DFT results

Q: What does DFT (r2SCAN) give for α-V2Mg2O7?
A: The electron Frohlich coupling is 8.59 and the mean longitudinal polar phonon is 78 meV.

Q: What does DFT (r2SCAN) give for Bi4SrSi3O13 (P63)?
A: The electron Frohlich coupling is 5.20, the electron polaron binding is 282 meV and the mean longitudinal polar phonon is 50 meV.

Q: What does DFT (r2SCAN) give for NbInBa4O8 (Cmmm)?
A: The electron Frohlich coupling is 3.63, the electron polaron binding is 221 meV, the electron polaron mass is 3.1 m_e, the hole Frohlich coupling is 4.26, the hole polaron binding is 262 meV and the hole polaron mass is 5.3 m_e.

Q: What does r2SCAN+rVV10 and r2SCAN give for MgLu2Se4 (Fd-3m)?
A: The electron Frohlich coupling is 1.25, the electron polaron binding is 36 meV, the electron polaron mass is 0.47 m_e, the hole Frohlich coupling is 1.79, the hole polaron binding is 52 meV and the hole polaron mass is 1.3 m_e.

Task: estimate the r2SCAN+rVV10 and r2SCAN result for MgSe (R3m).
Answer: electron Frohlich coupling 0.706, electron polaron binding 30 meV, electron polaron mass 0.24 m_e, hole Frohlich coupling 1.77, hole polaron binding 77 meV and hole polaron mass 2.0 m_e

Task: estimate the DFT (r2SCAN) result for CN (Pnnm).
Answer: electron Frohlich coupling 0.522, electron polaron binding 72 meV, hole Frohlich coupling 0.357, hole polaron binding 49 meV and hole polaron mass 0.67 m_e

Task: estimate the DFT (r2SCAN) result for RhYTeO6 (P-31c).
Answer: electron Frohlich coupling 4.68, electron polaron binding 286 meV and mean longitudinal polar phonon 57 meV

Task: estimate the DFT (r2SCAN) result for α-quartz SiO2 (P3221).
Answer: electron Frohlich coupling 1.62, electron polaron binding 174 meV, electron polaron mass 0.68 m_e and mean longitudinal polar phonon 105 meV

Q: What does DFT (r2SCAN) give for NaTi2P3O12 (R-3c)?
A: The electron Frohlich coupling is 9.63, the hole Frohlich coupling is 3.78, the hole polaron binding is 362 meV, the hole polaron mass is 5.2 m_e and the mean longitudinal polar phonon is 91 meV.

Q: What does DFT (r2SCAN) give for Ti2Tb2O7 (Fd-3m)?
A: The electron Frohlich coupling is 2.48, the electron polaron binding is 201 meV, the electron polaron mass is 1.7 m_e and the mean longitudinal polar phonon is 78 meV.

Q: What does DFT (r2SCAN) give for SmOF (Pnma)?
A: The electron Frohlich coupling is 3.65, the electron polaron binding is 213 meV, the electron polaron mass is 2.5 m_e, the hole Frohlich coupling is 4.42, the hole polaron binding is 262 meV and the hole polaron mass is 5.2 m_e.

Q: What does r2SCAN+rVV10 and r2SCAN give for Ba2Te3O8 (C2/c)?
A: The electron Frohlich coupling is 7.01 and the mean longitudinal polar phonon is 41 meV.

Q: What does DFT (r2SCAN) give for Sn3P2O8 (P21/c)?
A: The electron Frohlich coupling is 3.33, the electron polaron binding is 163 meV, the electron polaron mass is 2.1 m_e and the mean longitudinal polar phonon is 47 meV.

Task: estimate the DFT (r2SCAN) result for yttrium gallium garnet (Ga5Y3O12).
Answer: electron Frohlich coupling 1.50, electron polaron binding 108 meV, electron polaron mass 0.46 m_e, hole Frohlich coupling 5.09 and hole polaron binding 390 meV

Q: What does r2SCAN+rVV10 and r2SCAN give for MoO2Br2 (Cc)?
A: The electron Frohlich coupling is 0.943, the electron polaron binding is 59 meV and the electron polaron mass is 1.4 m_e.

Task: estimate the DFT (r2SCAN) result for TiTl2F6 (P-3m1).
Answer: electron Frohlich coupling 18.8 and mean longitudinal polar phonon 29 meV

Task: estimate the DFT (r2SCAN) result for CsB3O5 (P212121).
Answer: electron Frohlich coupling 4.03, electron polaron binding 162 meV, electron polaron mass 1.4 m_e and mean longitudinal polar phonon 38 meV